DFT results

According to r2SCAN, CsRhBr3 in Pm-3m has a G-modulus of 23 GPa and a Young's modulus E of 57 GPa.
According to PBE, Ta4ReRu3 in Im-3m has a G-modulus of 47.5 GPa and a Young's modulus E of 134 GPa.
According to r2SCAN, YOsB in Pnma (no spin) has a G-modulus of 30 GPa and a Young's modulus E of 81 GPa.
According to r2SCAN, CaIn4P4 in P-3m1 has a G-modulus of 36 GPa and a Young's modulus E of 90 GPa.
At the r2SCAN level, Eu3BiN in Pm-3m shows a G-modulus of 37.5 GPa and a Young's modulus E of 92 GPa.
According to PBE, Pd4Bi in I4/m has a G-modulus of 24.9 GPa and a Young's modulus E of 70 GPa.
According to r2SCAN, zabuyelite (lithium carbonate) has a G-modulus of 27 GPa and a Young's modulus E of 70 GPa.
According to r2SCAN, Hf2ZrGeO8 in I-42m has a G-modulus of 45 GPa and a Young's modulus E of 126 GPa.
At the r2SCAN level, VBO4 in I41/amd shows a G-modulus of 180 GPa and a Young's modulus E of 445 GPa.
According to PBE, rock salt gadolinium mononitride has a G-modulus of 104 GPa and a Young's modulus E of 253 GPa.
At the r2SCAN level, BaIr2B2 in I4/mmm shows a G-modulus of 67 GPa and a Young's modulus E of 167 GPa.
According to r2SCAN, PbGeO4 in I41/a has a G-modulus of 49 GPa and a Young's modulus E of 132 GPa.
According to r2SCAN, W2Ir6B in P-3m1 has a G-modulus of 86 GPa and a Young's modulus E of 238 GPa.
At the r2SCAN+U level, Rb3MnF7 in P4/mbm shows a G-modulus of 14 GPa and a Young's modulus E of 36 GPa.
According to r2SCAN, KTeF5 (potassium pentafluorotellurate) in Pbcm has a G-modulus of 9 GPa and a Young's modulus E of 23 GPa.
At the r2SCAN level, LaPtGa in P-62m shows a G-modulus of 34 GPa and a Young's modulus E of 92 GPa.
According to r2SCAN, GdCoGe3 in I4mm has a G-modulus of 55.6 GPa and a Young's modulus E of 142 GPa.
At the r2SCAN level, Sr2YTaO6 in P21/c shows a G-modulus of 80 GPa and a Young's modulus E of 203 GPa.
At the r2SCAN+rVV10 level, Ba2Mg2Bi2O in I4/mmm shows a G-modulus of 26 GPa and a Young's modulus E of 64 GPa.
At the r2SCAN level, Zr3BiN in Cmcm shows a G-modulus of 54 GPa and a Young's modulus E of 142 GPa.
At the r2SCAN+rVV10 level, BaPt in P63/mmc shows a G-modulus of 20 GPa and a Young's modulus E of 53 GPa.
At the r2SCAN+U level, SrCo3(P2O7)2 in P21/c shows a G-modulus of 49 GPa and a Young's modulus E of 127 GPa.
At the PBE level, KNa2AuO2 in Pnnm shows a G-modulus of 19 GPa and a Young's modulus E of 47 GPa.
According to r2SCAN+rVV10, CsScSn2O6 in P2/m has a G-modulus of 33.5 GPa and a Young's modulus E of 85.9 GPa.
According to r2SCAN+U, BeTi2O3 in P-62m has a G-modulus of 100 GPa and a Young's modulus E of 248 GPa.
According to PBE, C15 ScNi2 has a G-modulus of 62 GPa and a Young's modulus E of 163 GPa.
At the r2SCAN level, MgSn(CO3)2 in R-3 shows a G-modulus of 38 GPa and a Young's modulus E of 100 GPa.
According to r2SCAN, Hf2GaSb3 in P-4m2 has a G-modulus of 66 GPa and a Young's modulus E of 163 GPa.
According to r2SCAN, Ti2AgAu in Pmm2 (no spin) has a G-modulus of 47 GPa and a Young's modulus E of 126 GPa.
According to r2SCAN+rVV10, Tl4BaTe3 in I4/mcm has a G-modulus of 12 GPa and a Young's modulus E of 32 GPa.
According to PBE, LiTi2B6 in P6/mmm has a G-modulus of 199 GPa and a Young's modulus E of 452 GPa.
At the r2SCAN level, ScNi2Si3 in I4/mmm shows a G-modulus of 83 GPa and a Young's modulus E of 211 GPa.